Crystal; Symmetry; Method; Remark; Result
silver gallium indium sulfide (Ag2GaInS4); No. 82; PET-OMAD-S (machine-learned potential); -; "cell volume V 358.3 Å³; number of formula units Z 2"
scandium iron oxide (ScFeO3); No. 167; PBEsol; doubtful; "unit cell volume (hexagonal axes) 280.8 Å³; number of formula units Z 6"
cesium gold iodide (Cs3Au2I); No. 123; r2SCAN; -; "volume of the conventional unit cell 255.0 Å³; number of formula units Z 1"
Ag4AuZn5; P4/mmm; r2SCAN; -; "unit-cell volume 155.1 Å³; number of atoms in the cell 10"
cubic LiZnSb; -; r²SCAN+rVV10; -; unit cell volume (Z = 4) 240.8 Å³
rock-salt CaTe; No. 225; r²SCANh; -; conventional cell volume (8 atoms) 259.8 Å³
Ga3P2Sb; I-4m2; PBE; -; "cell volume V (12 atoms) 285.6 Å³; volume per atom 23.80 Å³"
calcium gold phosphide (Ca2AuP); No. 160; optB88-vdW; -; "unit cell volume (hexagonal axes) 318.8 Å³; number of formula units Z 3; volume per atom 26.56 Å³"
calcium tin sulfide (CaSnS3); No. 63; PET-MAD-S 1.6 (machine-learned potential); -; "unit cell volume 434.7 Å³; number of atoms in the cell 20"
RaMgSbH; P3m1; HSE06; -; volume of the unit cell (Z = 1) 108.2 Å³
Mo3ReS5Te3; No. 8; PBE+D3(BJ); -; "cell volume 469.3 Å³; number of atoms in the cell 24"
magnesium manganese nickel nitride (MgMnNi2N); No. 123; MACE-MPA-0 (machine-learned potential); -; "unit cell volume 57.79 Å³; number of formula units Z 1"
NdCuIn; P-62m; r2SCAN; -; "conventional cell volume (9 atoms) 202.2 Å³; volume per atom 22.47 Å³"
CrSeO5; P4/n; PBE+U; -; "cell volume V 161.8 Å³; number of formula units Z 2"
ZnGa2SeS3; No. 8; SevenNet-0 (machine-learned potential); -; unit cell volume (Z = 2) 314.3 Å³
Sc3Hf intermetallic; No. 59; MACE-MPA-0 (machine-learned potential); -; unit cell volume (Z = 2) 185.6 Å³
tantalum vanadium iridium oxide (TaVIr2O8); No. 71; SevenNet-0 (machine-learned potential); -; "unit-cell volume 271.0 Å³; number of formula units Z 2"
PtAg intermetallic; No. 187; LDA; -; "unit cell volume (Z = 1) 30.48 Å³; volume per atom 15.24 Å³"
zinc tantalum vanadium oxide (Zn3TaVO8); No. 36; r2SCAN; -; volume of the unit cell (52 atoms) 604.6 Å³
silver gold selenide (Ag3AuSe2); No. 155; PBEsol; -; unit cell volume (hexagonal axes, 18 atoms) 383.5 Å³
Hf4Ti4NiPd3 intermetallic; No. 6; PBEsol; -; "unit cell volume 209.3 Å³; number of atoms in the cell 12"
La2Mg3Al; R-3m; r2SCAN; -; volume of the conventional unit cell (hexagonal axes, 18 atoms) 474.7 Å³
yttrium scandium nitride (YSc4N5); No. 71; PET-OMat-S (machine-learned potential); -; "conventional cell volume 243.8 Å³; number of atoms in the cell 20; volume per atom 12.19 Å³"
YRhZn3Cd; R3m; SOGGA; -; "cell volume V (hexagonal axes) 291.1 Å³; number of formula units Z 3"